LiTbSe2 (R-3m) by SevenNet-0 (machine-learned potential) → volume of the conventional unit cell (hexagonal axes) 283.3 Å³, number of atoms in the cell 12
ZrTi3Ni4In2Sb2 (C2) by DFT-HSE06 → volume of the conventional unit cell 419.2 Å³, number of atoms in the cell 24
CoTiF6 (R-3) by r2SCAN+U → volume of the conventional unit cell (hexagonal axes) 313.7 Å³, number of formula units Z 3, volume per atom 13.07 Å³
AuPt$_2$Sn (P4/mmm, No. 123) by DFT-HSE06 → volume of the conventional unit cell (4 atoms) 67.64 Å³, volume per atom 16.91 Å³
SrTiO (P2/c) by DFT-r2SCAN → volume of the conventional unit cell 1356 Å³, number of formula units Z 26
Y3CoO6 (Cmc21) by DFT-r2SCAN → volume of the conventional unit cell (Z = 4) 529.6 Å³
FeZrTe (F-43m) by r2SCAN+rVV10 → volume of the conventional unit cell (12 atoms) 220.1 Å³
Cs$_2$CdHgCl$_6$ (Fm$\bar{3}$m, No. 225) by PET-MAD-S 1.6 (machine-learned potential) → volume of the conventional unit cell 1186 Å³, number of formula units Z 4